First-principles data

Q: What does PBEsol give for kesterite-type copper magnesium tin sulfide?
A: The a is 5.423 Å, the cell parameter along the c axis is 11.00 Å, the ρ_calc is 4.090 g/cm3 and the average distance from each atom to its closest neighbor is 2.319 Å.

Q: What does HSE06 give for a neutral Sn-on-S antisite defect in SnPb3SSe3 (space group No. 38) (simulation box of 32 atoms)?
A: The calculated energy of the lowest unoccupied state relative to the highest occupied state is 0.000 eV.

Task: estimate the r2SCAN + spin-orbit coupling result for PdSiSe (space group Pca21).
Answer: spin-splitting energy ΔE (VB) 34 meV and conduction band spin-splitting energy 30 meV

Q: What does PBEsol give for SnPb2SeS2 (space group No. 15)?
A: The a is 7.247 Å, the unit-cell edge length b is 12.58 Å, the cell parameter along the c axis is 7.252 Å, the ρ_calc is 7.210 g/cm3, the average distance from each atom to its closest neighbor is 2.912 Å and the interaxial angle β in the conventional cell is 109.6 °.

Task: estimate the r2SCAN+rVV10 result for Ru(0001) on Ta2C(01−11) (anti-CdI2 structure).
Answer: W_sep 4.96 J/m², W_adh (upper limit 2 × metal surface energy) 4.96 J/m², contact angle 58 ° and interface distance d_int 2.09 Å

Q: What does r2SCAN give for Pd2Cu5Ag2 (space group C2/m)?
A: The optical reflectivity R at 450 nm is 54 %, the optical reflectivity R at 550 nm is 60 %, the optical reflectivity R at 633 nm is 65 % and the optical reflectivity R at 650 nm is 66 %.

Q: What does LDA give for AlRuBa2O6 (space group No. 225) (remark: not the ground state; doubtful: it includes the strain energy of another functional's geometry)?
A: The E_form is -2.77 eV atom⁻¹.

Q: What does r2SCAN give for TaEuNaKO5 (space group No. 129)?
A: The mean on-site force constant Φ_ii of K is 32 N/m, the mean on-site force constant Φ_ii of Na is 82 N/m, the mean on-site force constant Φ_ii of Eu is 192 N/m, the mean on-site force constant Φ_ii of Ta is 678 N/m and the mean on-site force constant Φ_ii of O is 201 N/m.

Q: What does HSE06 give for Mg at the Ca position (17-fold site) in CaSi3 (space group No. 139) (1 out of 16) (remark: doubtful: it includes the strain energy of another functional's geometry)?
A: The substitution energy E_sub is 1.76 eV.

Q: What does r2SCAN give for Zn5FeHf6 (space group No. 71)?
A: The calculated band gap E_g is 0.00 eV.

Q: What does r2SCAN+rVV10 and r2SCAN give for BaAgAs (space group P63/mmc)?
A: The strongest IR peak position is 160 cm^-1, the band strength A of the most intense IR absorption is 365 km/mol, the sum of IR intensities is 631 km/mol and the max. polar LO freq. is 184 cm^-1.

Q: What does r2SCAN+rVV10 with HSE06 band edges give for Pnma CaTiO3(001) on I-42d CuInS2(110)?
A: The E_v(CaTiO3) - E_v(CuInS2) is -2.53 eV and the E_c(CaTiO3) - E_c(CuInS2) is 0.211 eV.

Task: estimate the r2SCAN+rVV10 result for CuMnTeSe (space group R3m).
Answer: magnitude of the Mn quadrupole coupling constant 11.5 MHz, position of the highest-frequency peak in the manganese NQR spectrum 3.45 MHz, electric field gradient (EFG) V_zz at tellurium nuclei -14.5 ×10²¹ V/m², (V_xx − V_yy)/V_zz at the Te site 0.32, electric field gradient (EFG) V_zz at selenium nuclei 4.66 ×10²¹ V/m² and (V_xx − V_yy)/V_zz at the Se site 0.29

Q: What does r2SCAN+rVV10 give for amorphous antimony-tellurium (30 at.% Sb and 70 at.% Te) (remark: a learned potential made the glass; this method failed its lab check; its conductivities tend to be low)?
A: The AF thermal conductivity at 100 K is 0.151 W m⁻¹ K⁻¹, the AF thermal conductivity at 150 K is 0.157 W m⁻¹ K⁻¹, the AF thermal conductivity at 200 K is 0.160 W m⁻¹ K⁻¹, the AF thermal conductivity at 250 K is 0.161 W m⁻¹ K⁻¹, the AF thermal conductivity at 400 K is 0.162 W m⁻¹ K⁻¹ and the AF thermal conductivity at 500 K is 0.162 W m⁻¹ K⁻¹.

Task: estimate the r2SCAN result for Hg3Yb (space group No. 194).
Answer: Drude plasma frequency 5.34 eV, rms band velocity at the Fermi level 6.98 ×10⁵ m/s, interconnect figure of merit ρλ 12.7 ×10⁻¹⁶ Ω m², lowest free-carrier plasma energy 5.32 eV, maximum plasma frequency 5.35 eV and ρλ product along the best axis 12.1 ×10⁻¹⁶ Ω m²

Task: estimate the MACE-MPA-0 (machine-learned potential) result for NbHfK2O6 (space group No. 225).
Answer: lowest q = 0 optical phonon frequency ν_opt (minus sign if imaginary) 118.2 cm^-1